DFT results

DFT (r2SCAN) predicts that CsFe2As2 (I4/mmm) has a calculated min. direct gap of 0.45 eV.
HISS+SOC predicts that hexagonal ScTiN (P-6m2) has a calculated band-gap energy of 0.00 eV.
r2SCAN+U+rVV10 gives tetragonal Cs4Mn3Cl10 (I4/mmm) an atomic volume of 28.4 Å³ per atom.
DFT (r2SCAN) gives Pt2TiGe (Imm2) a ΔH_f of -0.75 eV/atom.
DFT (PBEsol) gives CuAu-I ordered InGaAs2 (P-4m2) an atomic volume of 25.3 Å³ per atom.
r2SCAN+rVV10 gives the (110) surface of Ag3Pb2Cl7 (Cmc21) (remark: perhaps lowered by a distortion) a surface formation energy of 0.34 J m-2.
DFT (r2SCAN) predicts that hexagonal MnNi5 (P-62m) has a magnetization M of 1.16 μB per atom.
DFT (r2SCAN) gives rhombohedral La2Ir7 (R-3m) an average interband ε₂ between 800 and 2500 nm of 57.
DFT (r2SCAN) gives triclinic BaCu(CO3)2 (P-1) a magnetization M of 0.00 μB per atom.
r2SCAN with HSE06 band edges predicts that a vanadium-on-Mg antisite defect in brannerite-type magnesium metavanadate (optimal growth conditions for forming the defect) has a defect formation enthalpy with the Fermi energy at midgap of 0.07 eV.
r2SCAN+rVV10 predicts that tetragonal NaLiAl2Te4 (I-4) (remark: without LO-TO splitting) has a highest phonon wavenumber at q = 0 (without LO–TO splitting) of 329 1/cm.
DFT (r2SCAN) gives calcium oxide a dimensionless Fröhlich coupling strength for electrons of 2.31, a polaron binding energy for electrons of 167 meV, a polaron-renormalized electron effective mass of 0.94 m_0, a dimensionless Fröhlich hole–phonon coupling constant of 3.44, a polaronic binding energy of a hole of 253 meV and a polaron-renormalised hole mass of 3.2 m_0.
DFT (PBEsol) gives rhombohedral CdZn4SeTe4 (R3m) a conduction-band effective mass of 0.08 m_0.
r2SCAN+rVV10 predicts that Hg2CdGeF6 (C2/m) has an energy above hull (E_hull) of 81 meV/atom, a crystal binding energy relative to isolated atoms of 3.26 eV/atom, a mass density of 7.03 g/cc and an energy of formation including the spin-orbit interaction of -2.028 eV/atom.
r2SCAN+DMFT at 600 K with a fixed double counting, paramagnetic, with an assumed rate for phonons predicts that trigonal Ni11O12 (P-3m1) (double counting: fixed, bands: r2scan, kelvin: 600) has a DMFT resistivity in the paramagnetic state at 600 K of 500 uOhm cm.
r2SCAN+rVV10 predicts that trigonal Cs2RbBi2Cl9 (P321) has a VB1–VB2 splitting of 0.86 eV.
PET-OMat-S (machine-learned potential) predicts that Ti6TaMoGe4 (C2/m) has a lowest zone-centre optic mode frequency (negative when imaginary) of 94.32 1/cm.
DFT (r2SCAN) predicts that monoclinic Zr2Al5Si (P21/m) has a modulus of rigidity (G) of 95 GPa and a Young's modulus E of 224 GPa.
DFT (r2SCAN) predicts that tetragonal MoCuAl2 (P4/mmm) has a N(E) within ~0.2 eV of E_F of 0.327 states/eV per atom, a mean Fermi speed of 5.446 10⁵ m/s, a DOS spin polarization near E_F of 35.07 % and a largest local spin magnetic moment μ_spin of 0.567 μ_B.
hybrid DFT (HSE06) gives tetragonal Be2SnSiP4 (I-4) a calculated min. direct gap of 1.89 eV.
r2SCAN+rVV10 predicts that triclinic C13H11ClO3S (P-1) has an average atomic basin volume of carbon from Bader analysis of 10.7 Å^3, an average atomic basin volume of hydrogen from Bader analysis of 6.5 Å^3, an average atomic basin volume of oxygen from Bader analysis of 17.2 Å^3, an average atomic basin volume of sulfur from Bader analysis of 5.6 Å^3 and an average atomic basin volume of chlorine from Bader analysis of 29.9 Å^3.
r2SCAN+rVV10 gives triclinic C20H20N6NiO10 (P-1) a magnetization of 0.044 T.
r2SCAN+rVV10 with HSE06 band edges gives a Rb monovacancy in triclinic Rb3Pr3P4S16 (P-1) (most favourable growth environment for this defect, position 2i, (x, y, z) = (0.11, 0.19, 0.25)) (remark: further charges may be stable) a defect formation enthalpy with the Fermi energy at midgap of 0.03 eV.
DFT (r2SCAN) gives tetragonal La2Pt3AuGa4 (P-4m2) a DOS(E_F) of 0.60 per eV per atom.